First-principles data

formula, space group, method, result
cubic potassium tantalate, -, DFT (PBE), unit cell volume 65.38 Å³; number of atoms in the cell 5; volume per atom 13.08 Å³
orthorhombic Ga2Al2P3As, Amm2, GFN1-xTB (tight binding), cell volume V 352.4 Å³; number of formula units Z 2; volume per atom 22.03 Å³
tetragonal Y2AsN, P4/mmm, optB88-vdW, unit cell volume 79.96 Å³; number of atoms in the cell 4; volume per atom 19.99 Å³
rhombohedral Na2PbSnCl6, R3, MACE-MPA-0 (machine-learned potential), unit cell volume (hexagonal axes) 892.8 Å³; number of formula units Z 3
CoNiCu2, Pmm2, EAM (force field), unit cell volume (Z = 1) 46.00 Å³
roaldite (tetrairon nitride), -, AM05, conventional cell volume 49.70 Å³; number of formula units Z 1
CrVO4-type thallium(III) phosphate, -, r2SCAN+rVV10, unit cell volume (24 atoms) 308.6 Å³; volume per atom 12.86 Å³
cubic PdIn, Fm-3m, r2SCAN meta-GGA, unit cell volume 159.9 Å³; number of formula units Z 4; volume per atom 19.99 Å³
orthorhombic TiNbMn2Fe2, Cmc2_1, DFT-LDA, volume of the conventional unit cell 286.1 Å³; number of atoms in the cell 24
orthorhombic Y2ZnSi3, Imm2, r2SCAN meta-GGA, unit-cell volume (Z = 2) 229.6 Å³
Be3CdS4, P-43m, r2SCAN meta-GGA, unit cell volume 135.8 Å³; number of atoms in the cell 8
tetragonal K2PtH4, I4/mmm, DFT (PBEsol), volume of the conventional unit cell 246.4 Å³; number of atoms in the cell 14
FeAuSb4, P2/m, r2SCAN meta-GGA, unit-cell volume 137.6 Å³; number of atoms in the cell 6
orthorhombic K3ScCo2O6, Pnnm, PBE+U, unit-cell volume (Z = 2) 416.6 Å³
RuPdSi2, Pmn21, MACE-MPA-0 (machine-learned potential), volume of the conventional unit cell (8 atoms) 113.5 Å³; volume per atom 14.18 Å³
tetragonal ZrLiGe, I4/mmm, OFR2, unit cell volume (Z = 4) 210.2 Å³
LiPF6, Fm-3m, DFT (PBEsol), cell volume V (Z = 4) 392.3 Å³; volume per atom 12.26 Å³
rhombohedral Ag3SnSe3, R-3, r2SCAN meta-GGA, "unit cell volume (hexagonal axes, 42 atoms) 998.3 Å³"
rhombohedral Sc3V2C4, R-3m, r2SCAN meta-GGA, "unit cell volume (hexagonal axes, Z = 3) 329.1 Å³"
MoWGe4, Cmmm, r2SCAN meta-GGA, cell volume V 180.6 Å³; number of formula units Z 2; volume per atom 15.05 Å³
tetragonal SnSi2Ge3, I-4m2, r2SCAN-L, volume of the conventional unit cell (12 atoms) 285.3 Å³; volume per atom 23.77 Å³
tetragonal LaRuSi, P4/nmm, r2SCAN meta-GGA, volume of the conventional unit cell (Z = 2) 129.7 Å³
NaCu3ZrSe2S2, Cmm2, r2SCAN+SOC, conventional cell volume 396.4 Å³; number of formula units Z 2
orthorhombic RhPtZnSn, Pmmm, PET-MAD-S 1.6 (machine-learned potential), unit cell volume 62.13 Å³; number of formula units Z 1
triclinic MoRe2Se4, P1, r2SCAN meta-GGA, cell volume V (14 atoms) 302.9 Å³
tetragonal YScSn, P4/nmm, HSEsol, unit cell volume (6 atoms) 154.3 Å³
monoclinic Rh4GaGeAs2, Pm, r2SCAN+rVV10, cell volume 121.0 Å³; number of atoms in the cell 8
LaGeSi, I41md, r2SCAN meta-GGA, unit cell volume 276.0 Å³; number of formula units Z 4
trigonal BaCd2P2, P-3m1, r2SCAN meta-GGA, cell volume V (5 atoms) 128.7 Å³
monoclinic Cd3HgSTe3, Pm, r2SCAN-L, volume of the conventional unit cell (8 atoms) 264.3 Å³; volume per atom 33.03 Å³
O3-NaScO2, -, DFT (PBEsol), "unit cell volume (hexagonal axes, 12 atoms) 139.1 Å³"
trigonal MnB2O4F, P3_2, PBE+U, volume of the conventional unit cell (24 atoms) 257.8 Å³; volume per atom 10.74 Å³